Calculated properties

| Compound | Symmetry | System | Functional | Remark | Result |
|---|---|---|---|---|---|
| Cu3PS4 | Pmn21 | - | r2SCAN | signs depend on the cell's orientation | second-harmonic generation coefficient d33 -27.1 pm/V; second-harmonic generation coefficient d32 13.2 pm/V; second-harmonic generation coefficient d31 1.56 pm/V |
| Ta2O3(TeO3)2 | No. 14 | O_i defect | r2SCAN with HSE06 band edges | further charges may be stable | transition level ε(2+/+) measured from the VBM 1.70 eV; transition level ε(2+/+) measured down from the CBM 2.97 eV; transition level ε(+/2-) measured from the VBM 1.98 eV; transition level ε(+/2-) measured down from the CBM 2.69 eV |
| Tm2S3 | Ia-3 | - | r2SCAN | - | bulk-to-shear modulus ratio 2.35; compressional wave velocity 4.41 km s⁻¹; shear wave velocity 2.30 km s⁻¹; average speed of sound 2.57 km s⁻¹; Debye temperature θD 264 K; glass limit of κ_lat 0.60 W/m-K |
| ordered AlAs0.4Sb0.6 | No. 44 | - | r2SCAN | - | E_form -0.39 eV per atom |
| SrBi4Te7 | P-3m1 | - | HSE06 | - | calculated energy band gap 0.80 eV |
| Al0.5B0.5O0.6N0.6 on top of GaN | - | - | r2SCAN with hybrid band edges | a learned potential made the glass; this method failed a lab check: barrier for electrons | ΔEc (Al0.5B0.5O0.6N0.6 relative to GaN) 2.90 eV |
| RuPt | P4/mmm | +5.4% shear strain between [100] and [001] | r2SCAN | - | lowest Γ-point phonon frequency excluding acoustic modes (imaginary reported as negative) 134.6 1/cm |
| Na2Hf(OH)6 | No. 148 | - | r2SCAN+rVV10 shifted to the HSE06 gap | - | no(589 nm) 1.61; index of refraction along c at a wavelength of 589 nm 1.63 |
| Ba3Mn2IrO9 | No. 166 | - | r2SCAN+U | - | size of the spin moment per manganese atom with spin-orbit interaction included 2.62 μB |
| L12 TiCo3 | No. 221 | +1.5% biaxial strain in (001), no Poisson relaxation | MACE-MPA-0 (machine-learned potential) | without LO-TO splitting | highest-frequency Γ mode without LO–TO splitting 266 1/cm |
| Li2PdGa | F-43m | - | r2SCAN | - | K0 75 GPa |
| 211 MAX phase Nb2AlC(10-10) | - | top layer half a plane of C, then Nb2Al | r2SCAN | - | half the trace of the surface stress tensor (tensile positive) 0.8 N/m |